Calculated properties

Task: estimate the DFT (PBEsol) result for rhombohedral Ca₄Zn₃Sn (space group R-3m).
Answer: volume of the unit cell (hexagonal axes, Z = 3) 589.2 Å³ and volume per atom 24.55 Å³

Q: What does r²SCAN+SOC give for rhombohedral LaRhNiZn (space group R3m)?
A: The volume of the unit cell (hexagonal axes) is 230.1 Å³, the number of formula units Z is 3 and the volume per atom is 19.17 Å³.

Q: What does r2SCAN meta-GGA give for GaAlP2 (space group P3m1)?
A: The volume of the unit cell (4 atoms) is 82.35 Å³ and the volume per atom is 20.59 Å³.

Q: What does DFT-LDA give for tetragonal CuAgCdGeTe₄ (space group I-4)?
A: The volume of the unit cell is 468.6 Å³, the number of atoms in the cell is 16 and the volume per atom is 29.28 Å³.

Q: What does HSEsol give for orthorhombic Sr₂ThSe₄ (space group Cmmm)?
A: The volume of the unit cell (14 atoms) is 472.1 Å³.

Q: What does vdW-DF-C09 give for cubic Sr₂ClF₃ (space group Pn-3m)?
A: The volume of the unit cell (12 atoms) is 235.6 Å³.

Task: estimate the r²SCAN+rVV10 result for Lu(ClO4)3·3H2O (space group P-1).
Answer: volume of the unit cell (50 atoms) 550.0 Å³

Task: estimate the r2SCAN meta-GGA result for Al3NP2 (space group P3m1).
Answer: volume of the unit cell (Z = 1) 101.1 Å³

Q: What does DFT (PBE) give for Lu3Pt4 (space group R-3)?
A: The volume of the unit cell (hexagonal axes) is 830.3 Å³ and the number of atoms in the cell is 42.

Task: estimate the DFT (PBEsol) result for orthorhombic NbW₂Mo₃ (space group Cmmm).
Answer: volume of the unit cell 189.2 Å³ and number of formula units Z 2

Q: What does SevenNet-l3i5 (machine-learned potential) give for tetragonal HfMnRhFe (space group P-42m)?
A: The volume of the unit cell (Z = 4) is 235.1 Å³ and the volume per atom is 14.70 Å³.

Q: What does DFT (PBEsol) give for monoclinic KBi₃O₅ (space group Pc)?
A: The volume of the unit cell is 330.5 Å³ and the number of atoms in the cell is 18.

Q: What does Stillinger-Weber (force field) give for trigonal ordered Cd₀.₇₅Zn₀.₂₅Se (space group P3m1)?
A: The volume of the unit cell (8 atoms) is 210.6 Å³.

Task: estimate the r2SCAN meta-GGA result for SnMoO4 (space group I41md).
Answer: volume of the unit cell (Z = 4) 283.0 Å³

Q: What does rSCAN give for cubic Ca₃GeO₅ (space group P-43m)?
A: The volume of the unit cell is 129.7 Å³ and the number of atoms in the cell is 9.

Q: What does MACE-MPA-0 (machine-learned potential) give for AgAlSO5 (space group C2/c)?
A: The volume of the unit cell (Z = 4) is 380.6 Å³.

Q: What does r2SCAN meta-GGA give for monoclinic K₂Li₂US₄ (space group C2/m)?
A: The volume of the unit cell is 422.3 Å³, the number of atoms in the cell is 18 and the volume per atom is 23.46 Å³.

Task: estimate the SevenNet-0 (machine-learned potential) result for orthorhombic InBAl₂Sb₂P₂ (space group Pmm2).
Answer: volume of the unit cell (Z = 1) 184.5 Å³ and volume per atom 23.06 Å³

Task: estimate the r²SCAN+U+rVV10 result for CuTaO3 (space group C2/m).
Answer: volume of the unit cell (Z = 4) 245.6 Å³ and volume per atom 12.28 Å³

Task: estimate the BLYP result for rhombohedral VMoC₂ (space group R3m).
Answer: volume of the unit cell (hexagonal axes) 121.8 Å³ and number of formula units Z 3

Q: What does PET-OMAD-S (machine-learned potential) give for cubic MoTi (space group Pm-3m)?
A: The volume of the unit cell (Z = 1) is 30.55 Å³.

Task: estimate the r2SCAN meta-GGA result for SrCa6Mg6 (space group Immm).
Answer: volume of the unit cell (Z = 2) 879.3 Å³

Q: What does DFT (PBEsol) give for trigonal Al₃NiRu (space group P3m1)?
A: The volume of the unit cell is 72.39 Å³ and the number of atoms in the cell is 5.

Task: estimate the DFT (PBEsol) result for hexagonal ZrCuSi (space group P6₃/mmc).
Answer: volume of the unit cell 92.52 Å³, number of atoms in the cell 6 and volume per atom 15.42 Å³